crystal & symmetry & case & theory & remark & result \\
\hline
Hf3RuGa3 & Cmcm & - & DFT (r2SCAN) & - & electronic density of states at the Fermi level N(EF) 0.48 per eV per atom \\
Sc2SeS2 & Immm & interstitial Se & DD-RSH-CAM & further charges may be stable & acceptor ionization energy (0/−) 2.25 eV; (0/−) charge transition level below the CBM 0.20 eV; (−/2−) charge transition level above the VBM 2.38 eV; (−/2−) charge transition level below the CBM 0.07 eV \\
LaCr6S8 & R-3 & - & DFT (r2SCAN) & - & cell volume per atom 19 Å^3/atom \\
B2Ir5Mg2Ti & P4/mbm & - & DFT (r2SCAN) & - & plasma frequency ωp 3.79 eV; rms band velocity at the Fermi level 5.67 ×10⁵ m/s; ρλ 21.8 ×10⁻¹⁶ Ω m²; minimum unscreened plasma frequency 3.07 eV; plasma frequency along the direction where it is highest 4.92 eV; ρλ along the most favorable axis 13.8 ×10⁻¹⁶ Ω m² \\
AgBF4 & Cmcm & in the unit cell of NaBF4 & DD-RSH-CAM & - & theoretical lowest direct band-gap energy E_dir 9.561 eV \\
BaCaF7Ga & P2/c & n-type conduction & r2SCAN + spin-orbit coupling & - & thermopower at 300 K for a doping level of 1e+18 cm⁻³ -429 μV K⁻¹; thermopower at 300 K for a doping level of 1e+19 cm⁻³ -238 μV K⁻¹; thermopower at 300 K for a doping level of 1e+20 cm⁻³ -79 μV K⁻¹ \\
K2Ti(IO3)6 & R-3 & - & DFT (r2SCAN) & - & εs 20 \\
Al3LiSc4 & Im-3m & spin-orbit: if heavy & linear response in r2SCAN & - & EPC constant λ 0.25 \\
Y3ZnAl3Si2 & P-62m & - & DFT (r2SCAN) & - & absorption cross section per unit volume of a small sphere in water from 400 to 700 nm 11 μm²/μm³; absorption cross section per unit volume of a small sphere in water from 700 to 1350 nm 3.4 μm²/μm³ \\
Ag2O7V2 & C2/m & - & DFT (r2SCAN) & - & formation enthalpy -1.6 eV/atom \\
O5PaU & C2/c & - & DFT (r2SCAN) & - & CBM effective mass 1.80 mₑ \\
Rb2SSb2Se3 & P1 & substitutional fluorine on the selenium site (F(Se)), 1a (0.8, 0.63, 0.46), allowed μi giving the lowest defect ΔHf & r2SCAN+rVV10 with HSE06 band edges & - & formation energy E_f of the defect with charge +1 for a Fermi level at the top of the valence band -0.39 eV; formation energy E_f of the defect with charge -1 for a Fermi level at the top of the valence band 2.37 eV \\